1. Zr5Si4 in R-3m, +2.25% biaxial strain in the (0001) plane: WC electronic DOS in a window of about ±0.2 eV centered on the Fermi energy 0.391 states/eV per atom
2. La2 O10 Ti3 Zn1 in I-4m2: r²SCAN (remark: signs depend on the cell's orientation) electro-optic coefficient r13 -1.28 pm/V, electro-optic coefficient r51 0.83 pm/V
3. Cl3 Mg2 S2 in P-1: derived from HSE06, and from the study of self-trapping (r²SCAN+rVV10, with the carrier's self-interaction removed), with any spin-orbit correction theoretical conduction band minimum relative to the small hole polaron level, with any spin-orbit correction to Eg 1.65 eV
4. B2 C1 Np1 in R-3m: r²SCAN zz component of the B electric-field-gradient tensor in its principal axis system 1.03 ×10²¹ V/m², (Vxx − Vyy)/Vzz at the B site 1, B quadrupolar coupling constant CQ (absolute value) 1.01 MHz, frequency of the uppermost B NQR line 0.581 MHz, zz component of the C electric-field-gradient tensor in its principal axis system 2.79 ×10²¹ V/m², (Vxx − Vyy)/Vzz at the C site 0.73